Computed values

Calculations on RaSrHfSnO6 (space group F-43m) with HSE06 yield a calculated E_gap of 5.57 eV. Calculations on tetragonal Ti₄NbIn₃ (space group P4/mmm) with r2SCAN yield a net spin moment of 0.00 μB/atom. Calculations on Y2Ru2CP2 (space group C2/m) with r2SCAN yield a carbon electric field gradient (Vzz) of -2.72 ×10²¹ V/m², a carbon electric field gradient (EFG) asymmetry parameter of 0.19, a phosphorus electric field gradient (Vzz) of 3.73 ×10²¹ V/m² and a phosphorus electric field gradient (EFG) asymmetry parameter of 0.44. With HSE06, we obtain for antisite Ti on the Li sublattice (TiLi) in monoclinic lithium hexatitanate (space group C2/m) an E(3+/2+) - E_VBM of 2.09 eV and an E_CBM - E(3+/2+) of 2.54 eV. Calculations on rhombohedral Ac₂MnPuS₆ (space group R3̄) with r2SCAN shifted to the HSE06 gap yield a refractive index in the long-wavelength limit of 2.81, an electronic dielectric constant of 7.91, a refractive index n (λ = 589 nm) of 2.53, a Δn(λ → ∞) of 0.246, an optical anisotropy Δn (589 nm) of 0.757 and a direct absorption edge (α = 1 μm⁻¹) of 1.48 eV. With r2SCAN, we obtain for monoclinic La₅Zn₂In₅ (space group C2/m) a Drude plasma frequency of 2.10 eV, a r.m.s. Fermi speed of 3.23 ×10⁵ m/s, a ρλ of 39.3 ×10⁻¹⁶ Ω m², a smallest principal plasma frequency of 1.59 eV, a max. plasma freq. of 2.37 eV and a ρλ product along the best axis of 31.2 ×10⁻¹⁶ Ω m². With r2SCAN with HSE06 band edges, we obtain for Ta₃B₄ on top of β-Ga₂O₃(001) (remark: this method failed its lab check) an Ec − EF at the interface of -0.04 eV and an EF − Ev at the interface of 4.23 eV. Calculations on tetragonal Hf₅RuRh₄ (space group P4/mmm) with r2SCAN yield a Hf–Ru nearest-neighbor distance of 2.80 Å and a Hf–Rh nearest-neighbor distance of 2.81 Å. Calculations on Hf2PtSeS3Te2 (space group Cm) with rVV10 yield a V/N of 24.8 Å3/atom. With r2SCAN+rVV10, we obtain for amorphous Ge38Sb19S43 (remark: a learned potential made the glass; its conductivities tend to be high) a Cahill-Watson-Pohl minimum thermal conductivity at T = 300 K of 0.42 W/m-K, a Cahill minimum lattice thermal conductivity κ_min at high temperature of 0.43 W/m-K, a longitudinal speed of sound of 3.16 km s⁻¹ and a vT of 1.78 km s⁻¹. With r2SCAN, we obtain for Mg3HfAu4 (space group P4/mmm) a net spin moment of 0.00 μB/atom. Calculations on Mg2RhGa (space group P63/mmc) with r2SCAN yield a modulus of rigidity (G) of 36.6 GPa, a Young's modulus of 96.5 GPa, a Poisson's ratio ν of 0.32, a ρ of 5.26 g/cc, a K of 84.2 GPa and an elastic anisotropy (universal index) of 0.22. With MS1, we obtain for the cubic MgHfIr₂(110) surface (space group Fm3̄m) (6.7 Å thick) a vacuum work function of 4.47 eV. With MACE-MPA-0+D3(BJ) (machine-learned potential), we obtain for orthorhombic InPS₃ (space group Cmc2₁) a V/N of 21.1 Å3/atom. With r2SCAN, we obtain for TaMnCoAl (space group F-43m) a static relative permittivity of 54.1. Calculations on the Au(100) [Fm3̄m]/Sc₂S₃(001) [Fddd] interface with r2SCAN+rVV10 yield a shortest interatomic distance across the interface of 2.51 Å and an interface dipole potential step ΔV of 0.76 eV. With r2SCAN+rVV10, we obtain for monoclinic GeTeSe (space group C2/m) a selenium electric field gradient (Vzz) of -39.2 ×10²¹ V/m² and a selenium electric field gradient (EFG) asymmetry parameter of 0.33. With r2SCAN with spin–orbit coupling, we obtain for electrons in pyrite-type PbO2 (space group Pa-3) (remark: The undoped crystal's own electrons and holes change the coefficient by 10 μV/K or more up to 10¹⁹ per cm³ at 300 K, up to 10²⁰ at 600 K and up to 10²⁰ at 900 K, and the second set's often at heavier doping and lower temperature too. Those values, of which some even have their sign reversed, hang on the overlap, and on giving electrons and holes the same relaxation time. r2SCAN can close a real gap. HSE06 gives these bands no gap) a thermopower at 900 K for a doping level of 1e+18 cm⁻³ of -42 uV/K, a thermopower at 900 K for a doping level of 1e+19 cm⁻³ of -43 uV/K and a thermopower at 900 K for a doping level of 1e+20 cm⁻³ of -54 uV/K. Calculations on cubic ordered Rb₀.₂₅Na₀.₇₅PaS₃ (space group Im3̄) with r2SCAN+rVV10 yield a heat of formation of -1.70 eV/atom. Calculations on orthorhombic TaCo₂ (space group Cmcm) with PBEsol yield a D(E) averaged from about 0.2 eV below to about 0.2 eV above EF of 1.033 states/eV per atom. With r2SCAN, we obtain for tetragonal Pr₂CoNiC₂ (space group I4₁/amd) a heat of formation of -0.26 eV/atom. Calculations on Tb(OH)2Br (space group P21/m) with r2SCAN+rVV10 yield an electron effective mass along a direction 6° from [101] of 0.63 m_0, an effective mass of electrons along the crystallographic b axis of 1.0 m_0 and an electron effective mass along a direction 13° from [101̄] of 2.1 m_0. With r2SCAN, we obtain for amorphous Zn₀.₅₆Si₀.₂₄W₀.₂O₁.₆₄ (remark: a learned potential made the glass) a total dielectric constant (electronic + ionic) of 8.16. With r2SCAN, we obtain for Ag5Ga2Al2 (space group C2/m) a 4d-projected local density of states at the Fermi level per eV per silver atom of 0.053, a 4s-projected local density of states at the Fermi level per eV per gallium atom of 0.11, a 4p-projected local density of states at the Fermi level per eV per gallium atom of 0.33 and a 3p-projected local density of states at the Fermi level per eV per aluminum atom of 0.29.